We ran r²SCAN on PrCo2As2 (space group I4/mmm) and found that its formation energy is -0.73 eV per atom.
When Sc₅PtIn₄ (space group #123) is calculated with r²SCAN, the net spin moment (with spin-orbit coupling) is 0.25 μB per formula unit.
We ran G₀W₀@r2SCAN on Al₂Si (space group #194) and found that its lifetime of electrons at 2 eV by G0W0 is 12.4 fs, its inelastic mean free path of electrons at 2 eV by G0W0 is 16.4 nm, its inelastic mean free path of electrons at 5 eV by G0W0 is 3.3 nm, its lifetime of holes at 2 eV by G0W0 is 9.6 fs and its inelastic mean free path of holes at 2 eV by G0W0 is 12.1 nm.
When Na₃Sr₂US₆ (space group #12) is calculated with r2SCAN+rVV10, the nearest neighbours (U–S) is 2.63 Å, the nearest neighbours (Na–S) is 2.85 Å and the nearest neighbours (Sr–S) is 2.94 Å.
We ran r²SCAN on Mn₂CoSi (space group #139) and found that its states at the Fermi level is 0.31 per eV per atom.
We ran r²SCAN on Hf2TaC3 (space group Pnma) and found that its plasma frequency is 5.05 eV, its rms Fermi velocity is 7.56 ×10⁵ m/s, its resistivity times mean free path is 15.0 ×10⁻¹⁶ Ω m², its lowest plasma frequency is 4.84 eV, its highest plasma frequency is 5.36 eV and its resistivity times mean free path along best axis is 13.3 ×10⁻¹⁶ Ω m².
We ran r²SCAN on Sc₅MgCu₆ (space group #71) and found that its formation energy is -0.24 eV per atom.
When chromium nitride (CrN) (space group #221) is calculated with r²SCAN, the net magnetic moment is 0.12 μB per atom.
We ran r²SCAN on CaZn₂Al₄ (space group #65) and found that its nearest neighbours (Zn–Zn) is 2.45 Å, its nearest neighbours (Zn–Al) is 2.56 Å and its nearest neighbours (Ca–Zn) is 3.16 Å.
When Ca₃WO₆(001) covered by RuSb₂(010), fit 4 is calculated with r2SCAN+rVV10, the work of separation is 0.773 J/m², the shortest distance across is 2.03 Å and the interface dipole is 2.69 eV.
We ran r²SCAN on LaNiPdSnAs (space group #129) and found that its field gradient Vzz (La) is -4.14 ×10²¹ V/m², its field gradient's asymmetry (La) is 0.00, its quadrupole coupling size (La) is 20.6 MHz, its highest NQR line (La) is 4.42 MHz, its field gradient Vzz (Ni) is -1.24 ×10²¹ V/m² and its field gradient's asymmetry (Ni) is 0.00.
We ran r²SCAN on LaAlTiO₅ (space group #15) (+1.5% (001) biaxial strain) and found that its mean electron effective mass is 3.16 electron masses.